Computed values

With r²SCAN, we obtain for a neutral zirconium vacancy in Ni2 Si2 Zr1 (I4/mmm, No. 139) (μ_Zr at the Zr-rich limit) a formation energy of the unrelaxed defect of 4.52 eV and a change in total magnetization of 0.0 μ_B. Calculations on a neutral nickel vacancy in Ni4 W1 (I4/m, No. 87) (μ_Ni at the Ni-rich limit) with r²SCAN yield a formation energy of the unrelaxed defect of 1.96 eV and a change in total magnetization of 0.0 μ_B. With r²SCAN, we obtain for a neutral Ru vacancy in SrRuO4 (I41/a) (Ru-rich) a formation energy of the unrelaxed defect of 12.01 eV and a change in total magnetization of 2 μ_B. Calculations on a neutral oxygen vacancy in O17 Pb15 Ti1 (Pmm2, No. 25) (2g (0, 0.19, 0.78), oxygen-rich growth) with r2SCAN+rVV10 yield a formation energy of the unrelaxed defect of 3.84 eV and a change in total magnetization of 0.0 μ_B. Calculations on a neutral phosphorus vacancy in B1 Bi1 Ni2 O10 P2 (P21/m, No. 11) (μ_P at the P-rich limit) with r2SCAN+U yield a formation energy of the unrelaxed defect of 15.91 eV and a change in total magnetization of 1 μ_B. With r2SCAN+rVV10, we obtain for a neutral tin vacancy in alpha-SnO (P4/nmm, No. 129) (μ_Sn at the Sn-rich limit) a formation energy of the unrelaxed defect of 3.20 eV and a change in total magnetization of 0.0 μ_B. With r²SCAN, we obtain for a neutral boron vacancy in stillwellite-type BaBPO5 (μ_B at the B-rich limit) a formation energy of the unrelaxed defect of 11.80 eV and a change in total magnetization of 1 μ_B. With r²SCAN, we obtain for a neutral niobium vacancy in sulvanite-type Cu3NbSe4 (μ_Nb at the Nb-rich limit) a formation energy of the unrelaxed defect of 6.18 eV and a change in total magnetization of 1 μ_B. With r²SCAN, we obtain for a neutral germanium vacancy in Ge2 Zr1 (Cmcm, No. 63) (Wyckoff 4c, x = 0, y = 0.75, z = 0.25, germanium-rich) a formation energy of the unrelaxed defect of 1.14 eV and a change in total magnetization of 0.0 μ_B. Calculations on a neutral tin vacancy in A15 Zr3Sn (μ_Sn at the Sn-rich limit) with r²SCAN yield a formation energy of the unrelaxed defect of 4.40 eV. Calculations on a neutral strontium vacancy in Ba1 O7 Sr1 Ta2 (Immm, No. 71) (strontium-rich environment, lattice site 2d at (x, y, z) = (0.5, 0, 0.5)) with r²SCAN yield a formation energy of the unrelaxed defect of 10.69 eV. With r²SCAN, we obtain for a neutral phosphorus vacancy in Nb1 Ni4 P16 (C2/c, No. 15) (8f position, fractional coordinates 0.21, 0.44, 0.05, phosphorus-rich environment) a formation energy of the unrelaxed defect of 1.45 eV and a change in total magnetization of 0.0 μ_B. Calculations on a neutral tin vacancy in NiAs-type CuSn (μ_Sn at the Sn-rich limit) with r²SCAN yield a formation energy of the unrelaxed defect of 1.67 eV and a change in total magnetization of 0.0 μ_B. With r²SCAN, we obtain for a neutral N vacancy in InTi4N3 (P63/mmc) (site 2a at 0 0 0, N-rich) a formation energy of the unrelaxed defect of 3.69 eV and a change in total magnetization of 0.0 μ_B. With r2SCAN+rVV10, we obtain for a neutral indium vacancy in In1 S3 Sb1 (Pnma, No. 62) (μ_In at the In-rich limit) a formation energy of the unrelaxed defect of 5.87 eV. With r²SCAN, we obtain for a neutral molybdenum vacancy in Mo1 Ni1 P8 (P-31c, No. 163) (μ_Mo at the Mo-rich limit) a formation energy of the unrelaxed defect of 3.47 eV and a change in total magnetization of 0.0 μ_B. With r²SCAN, we obtain for a neutral boron vacancy in Cr4AlB6 MAB phase (B-rich chemical potentials, position 4j, (x, y, z) = (0, 0.23, 0.5)) a formation energy of the unrelaxed defect of 1.71 eV and a change in total magnetization of -2.4 μ_B. With r²SCAN, we obtain for a neutral Ba vacancy in BaNb7O9 (P4/mmm) (Ba-rich) a formation energy of the unrelaxed defect of 4.92 eV and a change in total magnetization of 0.0 μ_B. With r²SCAN, we obtain for a neutral aluminum vacancy in Al9 Ni3 Y1 (R32, No. 155) (Wyckoff 6c, x = 0, y = 0, z = 0.39, aluminum-rich) a formation energy of the unrelaxed defect of 2.91 eV and a change in total magnetization of 0.0 μ_B. With r²SCAN, we obtain for a neutral calcium vacancy in CaGeO3 perovskite (Pnma, No. 62) (μ_Ca at the Ca-rich limit) a formation energy of the unrelaxed defect of 10.98 eV and a change in total magnetization of 1.9 μ_B. With r²SCAN, we obtain for a neutral Sb vacancy in Li3SmSb2 (P-3m1) (Sb-rich) a formation energy of the unrelaxed defect of 3.74 eV. Calculations on a neutral lithium vacancy in Li1 Pm1 Sm1 Zn1 (P4mm, No. 99) (μ_Li at the Li-rich limit) with r²SCAN yield a formation energy of the unrelaxed defect of 0.82 eV and a change in total magnetization ΔM (4f moments not counted) of 0.4 μ_B. With r²SCAN, we obtain for a neutral Pd vacancy in ErPd2Si (Pnma) (Pd-rich) a formation energy of the unrelaxed defect of 2.33 eV and a change in total magnetization ΔM (4f moments not counted) of 0.0 μ_B. With r²SCAN, we obtain for a neutral gold vacancy in Au2 Sn2 Sr1 (P4/nmm, No. 129) (2a site (0.75, 0.25, 0), Au-rich conditions) a formation energy of the unrelaxed defect of 0.96 eV.